Simulation summary

Formula  Space group  Functional  Result
MgRhAs  P4/nmm  r2SCAN  main component V_zz of the EFG tensor at Mg -1.28 ×10²¹ V/m²; Mg quadrupolar asymmetry parameter η_Q 0.00; Mg quadrupolar coupling magnitude 6.16 MHz; highest ν_NQR(Mg) 1.85 MHz; main component V_zz of the EFG tensor at Rh -0.44 ×10²¹ V/m²; Rh quadrupolar asymmetry parameter η_Q 0.00
AgMnTe2  Ibam  r²SCAN+rVV10  main component V_zz of the EFG tensor at Te -6.25 ×10²¹ V/m²; Te quadrupolar asymmetry parameter η_Q 0.93
FeCoSn4  I422  r2SCAN  main component V_zz of the EFG tensor at Sn -11.6 ×10²¹ V/m²; Sn quadrupolar asymmetry parameter η_Q 0.28
ZrMoCr  Imma  r2SCAN  main component V_zz of the EFG tensor at Zr -1.38 ×10²¹ V/m²; Zr quadrupolar asymmetry parameter η_Q 0.48; Zr quadrupolar coupling magnitude 5.86 MHz; highest ν_NQR(Zr) 1.69 MHz; main component V_zz of the EFG tensor at Mo 6.14 ×10²¹ V/m²; Mo quadrupolar asymmetry parameter η_Q 0.60
Rb2SiTe3O12  R-3m  r2SCAN  main component V_zz of the EFG tensor at Rb 0.98 ×10²¹ V/m²; Rb quadrupolar asymmetry parameter η_Q 0.00; Rb quadrupolar coupling magnitude 3.15 MHz; highest ν_NQR(Rb) 1.58 MHz; main component V_zz of the EFG tensor at Si -0.33 ×10²¹ V/m²; Si quadrupolar asymmetry parameter η_Q 0.00
Hf3ZrGe2  Fmm2  r2SCAN  main component V_zz of the EFG tensor at Zr -1.62 ×10²¹ V/m²; Zr quadrupolar asymmetry parameter η_Q 0.46; Zr quadrupolar coupling magnitude 6.89 MHz; highest ν_NQR(Zr) 1.99 MHz; main component V_zz of the EFG tensor at Ge 12.8 ×10²¹ V/m²; Ge quadrupolar asymmetry parameter η_Q 0.02
CsAgSeBr6  P312  r²SCAN+rVV10  main component V_zz of the EFG tensor at Se 0.37 ×10²¹ V/m²; Se quadrupolar asymmetry parameter η_Q 0.00; main component V_zz of the EFG tensor at Br 46.5 ×10²¹ V/m²; Br quadrupolar asymmetry parameter η_Q 0.28; Br quadrupolar coupling magnitude 347 MHz; highest ν_NQR(Br) 176 MHz
Rb2SiCl5F  I4mm  r²SCAN+rVV10  main component V_zz of the EFG tensor at F 13.2 ×10²¹ V/m²; F quadrupolar asymmetry parameter η_Q 0.00
Ba5Re3O15Cl  P6_3cm  r2SCAN  main component V_zz of the EFG tensor at Re 44.0 ×10²¹ V/m²; Re quadrupolar asymmetry parameter η_Q 0.00; Re quadrupolar coupling magnitude 2065 MHz; highest ν_NQR(Re) 619 MHz; main component V_zz of the EFG tensor at Cl 0.08 ×10²¹ V/m²; Cl quadrupolar asymmetry parameter η_Q 0.00
CrNi2Pt3  Cmmm  r2SCAN  main component V_zz of the EFG tensor at Cr 1.37 ×10²¹ V/m²; Cr quadrupolar asymmetry parameter η_Q 0.33; Cr quadrupolar coupling magnitude 4.97 MHz; highest ν_NQR(Cr) 2.53 MHz
Sc3HfZr4  Pmm2  r2SCAN  main component V_zz of the EFG tensor at Hf -11.7 ×10²¹ V/m²; Hf quadrupolar asymmetry parameter η_Q 0.35; Hf quadrupolar coupling magnitude 955 MHz; highest ν_NQR(Hf) 202 MHz
Y2OS  P4/nmm  r2SCAN  main component V_zz of the EFG tensor at O 1.24 ×10²¹ V/m²; O quadrupolar asymmetry parameter η_Q 0.00; O quadrupolar coupling magnitude 0.767 MHz; highest ν_NQR(O) 0.230 MHz; main component V_zz of the EFG tensor at S 1.29 ×10²¹ V/m²; S quadrupolar asymmetry parameter η_Q 0.00
Zn15Ga  P-6m2  r2SCAN  main component V_zz of the EFG tensor at Ga 8.33 ×10²¹ V/m²; Ga quadrupolar asymmetry parameter η_Q 0.00; Ga quadrupolar coupling magnitude 34.4 MHz; highest ν_NQR(Ga) 17.2 MHz
BaAu3Zn2  Cmcm  r2SCAN  main component V_zz of the EFG tensor at Ba 6.82 ×10²¹ V/m²; Ba quadrupolar asymmetry parameter η_Q 0.37; Ba quadrupolar coupling magnitude 38.9 MHz; highest ν_NQR(Ba) 19.9 MHz; main component V_zz of the EFG tensor at Zn -2.03 ×10²¹ V/m²; Zn quadrupolar asymmetry parameter η_Q 0.14
Zr4V2In3C3  C2/c  r2SCAN  main component V_zz of the EFG tensor at V 4.27 ×10²¹ V/m²; V quadrupolar asymmetry parameter η_Q 0.29; V quadrupolar coupling magnitude 5.36 MHz; highest ν_NQR(V) 1.14 MHz
W2RuB2  P4/mnc  r2SCAN  main component V_zz of the EFG tensor at B -0.55 ×10²¹ V/m²; B quadrupolar asymmetry parameter η_Q 0.13; B quadrupolar coupling magnitude 0.540 MHz; highest ν_NQR(B) 0.271 MHz